First-principles data

- Hf$_2$Pt$_3$Zn$_2$ (space group C2/m): r²SCAN average net Bader charge per Hf atom 1.89 e, average net Bader charge per Pt atom -1.39 e, average net Bader charge per Zn atom 0.19 e
- Ca$_4$AsNTe (space group Cmcm), for T = 300 K: r²SCAN+rVV10 median speed of the phonons responsible for heat conduction along the easiest heat-flow direction 2.3 km s⁻¹, median heat-carrier lifetime in the most thermally conductive direction 3.7 ps
- MgInCrS$_4$ (space group Imma): r²SCAN Néel temperature T$_N$ 60 K, mean-field ordering temperature 110 K, paramagnetic Curie–Weiss temperature 44 K, energy span of the magnon dispersion 37 meV, speed of the fastest magnons 4.6 km s⁻¹, lowest magnon velocity 2.7 km s⁻¹
- RbK₂LaI₆ (rubidium potassium lanthanum iodide) (space group R3, No. 146): PBEsol (remark: doubtful) directionally averaged hole effective mass (harmonic mean) 1.134 m_e
- Y$_4$AsTe$_2$Se (001) surface (space group P2/m), outermost layer half a layer of Te, subsurface 2 Y: r²SCAN+rVV10 change in distance of the outermost Te atoms from the slab midplane on relaxation -0.01 Å
- NaLi$_5$Ga$_7$AlSb$_2$Te$_{12}$ (space group P1): r²SCAN calculated E$_{gap}$ 1.53 eV
- CaYMn$_2$O$_6$ (space group Pmn2$_1$): r²SCAN+U elastic shear modulus 78.2 GPa, Young's modulus 206 GPa, Poisson's coefficient ν 0.32, calculated density 5.15 g/cm³, bulk modulus B 187 GPa, Ranganathan–Ostoja-Starzewski anisotropy index 0.41
- Rb$_2$KAg$_3$P$_2$ (space group R-3m): HSE06 calculated direct gap E$_g$^dir 2.02 eV, calculated electronic band gap E$_g$ with SOC included 1.99 eV
- V0.65Ti0.35O2 (space group Pnma), random alloy: r²SCAN+U average magnitude of the local V spin moment (atomic spheres) 0.79 μ_B
- TmNbO$_4$ (space group C2/c): r²SCAN optical permittivity ε$_{opt}$ 4.52, ionic contribution to the dielectric constant 15.0, index of refraction 2.13, refractive index anisotropy (Δn) 0.116, R (below E$_g$) 0.130, electronic polarisability 9.17 Å³ per formula unit
- Cs₄UCl₇ (cesium uranium chloride) (space group C2/m, No. 12): r²SCAN+U effective density of states at the valence band edge at room temperature 1.9e+21 cm^-3, energy offset ΔE to the next same-spin valence band 0.00 eV, energy offset to the valence-band maximum of the other spin channel 2.36 eV
- Ta$_5$Nb$_2$W$_5$ (space group C2/m): r²SCAN Ta 5d partial density of states at the Fermi level per eV per Ta atom 0.80, Nb 4d partial density of states at the Fermi level per eV per Nb atom 0.82, W 5d partial density of states at the Fermi level per eV per W atom 0.53
- Cu$_2$BeSiS$_4$ (space group I-42m), vacancy on the Si sublattice (V$_{\mathrm{Si}}$): r²SCAN with HSE06 band edges (remark: further charges may be stable) number of unpaired electrons in the -3 charge state 1, number of unpaired electrons in the -4 charge state 0.00
- K$_3$Tl$_3$ZrO$_8$ (space group R-3m): r²SCAN number of electrons in occupied 4d states per Zr atom 1.7, barycentre of the filled part of the Zr 4d band referenced to the valence band edge E$_v$ -2.70 eV, number of electrons in occupied 2p states per O atom 5.0, barycentre of the filled part of the O 2p band referenced to the valence band edge E$_v$ -1.62 eV
- La$_4$BiTe$_7$ (space group P-4m2): r²SCAN+rVV10 interband part of Im ε(ω) at a photon energy of 3 eV 9.9, interband part of Im ε(ω) at a photon energy of 5 eV 11
- I4/mmm Sr2TiO4(001) on Fm-3m MgO(100): r²SCAN+rVV10 work of separation per unit area 0.617 J m⁻², shortest interatomic distance across the interface 2.27 Å, interfacial dipole energy -1.00 eV
- Ti$_4$CrAu$_3$ (space group P4/mmm): r²SCAN largest sphere-integrated spin magnetisation 1.63 μ_B
- ScHfFe$_2$Al$_4$ (space group Pm): r²SCAN number of electrons in occupied 3d states per Sc atom 1.9, normalized first moment of the occupied Sc 3d projected density of states about E$_F$ -1.69 eV, number of electrons in occupied 5d states per Hf atom 3.1, normalized first moment of the occupied Hf 5d projected density of states about E$_F$ -2.09 eV, number of electrons in occupied 3d states per Fe atom 6.9, normalized first moment of the occupied Fe 3d projected density of states about E$_F$ -2.18 eV
- NiIr$_2$F$_9$ (space group P321): HSE06 calculated E$_{gap}$ 0.45 eV
- LaIrO4 (space group P21/c), (001) surface, 3.7 Å film: r²SCAN surface EA 3.85 eV
- BaAu$_2$BiSb (space group P2$_1$/m): r²SCAN+rVV10 magnitude of the Bi quadrupole coupling constant 144 MHz, highest Bi NQR frequency 23.7 MHz, V$_{zz}$(Sb) -23.3 ×10²¹ V/m², η$_Q$(Sb) 0.37, magnitude of the Sb quadrupole coupling constant 305 MHz, highest Sb NQR frequency 89.3 MHz
- Y$_3$Pd$_4$Al$_2$ (space group C2/m): r²SCAN (ρλ)_max (worst transport axis) 29.0 ×10⁻¹⁶ Ω m²
- HoP$_5$ (space group P2$_1$/m): r²SCAN effective mass of holes at 12° to the a-axis 0.54 m_e, m*$_h$,b 0.66 m_e, valence-band hole effective mass at an angle of 12° to the reciprocal axis c* 1.5 m_e
- cubic Ag(100)/hexagonal CuScO$_2$(10-10) stack: r²SCAN+rVV10 (remark: this method failed a lab check: work of separation) work of separation per unit area 0.854 J m⁻²